Computed values

| compound | space group | functional | result |
|---|---|---|---|
| trigonal NbV3C2P2 | P3m1 | r2SCAN | unscreened Drude plasma frequency ħω_p 3.97 eV; minimum unscreened plasma energy over polarizations 3.90 eV; lowest plasmon frequency 22.44 eV; solar absorptance αs (opaque) 44 %; T_vis of a 10 nm film 24 %; energy width ΔE of the hyperbolic window 0.00 eV |
| tetragonal TiW | I4/mmm | r2SCAN | unscreened Drude plasma frequency ħω_p 4.98 eV; minimum unscreened plasma energy over polarizations 3.89 eV; −Re(ε)/Im(ε) at a wavelength of 633 nm 0.12; solar absorptance αs (opaque) 37 %; T_vis of a 10 nm film 25 %; average interband dielectric loss factor ε″ over the 800–2500 nm band 52 |
| Zr2FeCo | Fm-3m | r2SCAN | unscreened Drude plasma frequency ħω_p 4.85 eV; lowest plasmon frequency 16.60 eV; solar absorptance αs (opaque) 46 %; T_vis of a 10 nm film 20 %; average interband dielectric loss factor ε″ over the 800–2500 nm band 16 |
| Mg3Pd3Al | R-3m | r2SCAN | unscreened Drude plasma frequency ħω_p 5.56 eV; minimum unscreened plasma energy over polarizations 5.39 eV; lowest plasmon frequency 13.60 eV; −Re(ε)/Im(ε) at a wavelength of 633 nm 2.1; solar absorptance αs (opaque) 25 %; T_vis of a 10 nm film 50 % |
| La4RhPtAu2 | P2/m | r2SCAN | unscreened Drude plasma frequency ħω_p 3.79 eV; minimum unscreened plasma energy over polarizations 3.54 eV; lowest plasmon frequency 11.11 eV; −Re(ε)/Im(ε) at a wavelength of 633 nm 1.2; solar absorptance αs (opaque) 40 %; T_vis of a 10 nm film 43 % |
| monoclinic La3RuAg2 | P2/m | r2SCAN | unscreened Drude plasma frequency ħω_p 3.64 eV; minimum unscreened plasma energy over polarizations 3.50 eV; lowest plasmon frequency 10.91 eV; solar absorptance αs (opaque) 42 %; T_vis of a 10 nm film 22 %; energy width ΔE of the hyperbolic window 0.00 eV |
| tetragonal Sr2IrN2 | I4/mmm | r2SCAN | unscreened Drude plasma frequency ħω_p 1.60 eV; solar absorptance αs (opaque) 70 %; T_vis of a 10 nm film 61 %; energy width ΔE of the hyperbolic window 0.46 eV; average interband dielectric loss factor ε″ over the 800–2500 nm band 5.6 |
| La4Pd3Bi8 | P-4m2 | r2SCAN+rVV10 | unscreened Drude plasma frequency ħω_p 3.64 eV; minimum unscreened plasma energy over polarizations 1.46 eV; lowest plasmon frequency 12.41 eV; solar absorptance αs (opaque) 41 %; T_vis of a 10 nm film 38 %; energy width ΔE of the hyperbolic window 0.00 eV |
| rhombohedral Ba2Pt6ZnSi | R-3m | r2SCAN | unscreened Drude plasma frequency ħω_p 2.69 eV; minimum unscreened plasma energy over polarizations 1.15 eV; lowest plasmon frequency 19.80 eV; solar absorptance αs (opaque) 47 %; T_vis of a 10 nm film 25 %; energy width ΔE of the hyperbolic window 0.00 eV |
| Ca2RhZn2 | Immm | r2SCAN | unscreened Drude plasma frequency ħω_p 4.48 eV; minimum unscreened plasma energy over polarizations 3.28 eV; lowest plasmon frequency 11.15 eV; −Re(ε)/Im(ε) at a wavelength of 633 nm 0.29; solar absorptance αs (opaque) 39 %; T_vis of a 10 nm film 33 % |
| hexagonal La3RhAg2In3 | P-62m | r2SCAN | unscreened Drude plasma frequency ħω_p 3.18 eV; minimum unscreened plasma energy over polarizations 3.08 eV; lowest plasmon frequency 11.80 eV; −Re(ε)/Im(ε) at a wavelength of 633 nm 0.07; solar absorptance αs (opaque) 44 %; T_vis of a 10 nm film 26 % |
| La2Cu2Zn3 | C2/m | r2SCAN | unscreened Drude plasma frequency ħω_p 3.81 eV; minimum unscreened plasma energy over polarizations 3.07 eV; lowest plasmon frequency 12.08 eV; −Re(ε)/Im(ε) at a wavelength of 633 nm 0.44; solar absorptance αs (opaque) 33 %; T_vis of a 10 nm film 22 % |
| monoclinic BaIn3Bi4 | C2/m | r2SCAN+rVV10 | unscreened Drude plasma frequency ħω_p 4.16 eV; minimum unscreened plasma energy over polarizations 3.35 eV; lowest plasmon frequency 10.56 eV; −Re(ε)/Im(ε) at a wavelength of 633 nm 0.43; solar absorptance αs (opaque) 33 %; T_vis of a 10 nm film 19 % |
| orthorhombic HfRhPdCu | Pmmm | r2SCAN | unscreened Drude plasma frequency ħω_p 2.73 eV; minimum unscreened plasma energy over polarizations 2.56 eV; lowest plasmon frequency 9.46 eV; solar absorptance αs (opaque) 45 %; T_vis of a 10 nm film 10 %; energy width ΔE of the hyperbolic window 0.00 eV |
| Ti4AlC2Bi | P-6m2 | r2SCAN | unscreened Drude plasma frequency ħω_p 4.07 eV; minimum unscreened plasma energy over polarizations 1.83 eV; lowest plasmon frequency 16.29 eV; −Re(ε)/Im(ε) at a wavelength of 633 nm 0.03; solar absorptance αs (opaque) 44 %; T_vis of a 10 nm film 30 % |
| tetragonal ordered CaGa1.5Al2.5 | P-4m2 | r2SCAN | unscreened Drude plasma frequency ħω_p 4.62 eV; minimum unscreened plasma energy over polarizations 2.61 eV; lowest plasmon frequency 13.55 eV; solar absorptance αs (opaque) 39 %; T_vis of a 10 nm film 13 %; energy width ΔE of the hyperbolic window 0.24 eV |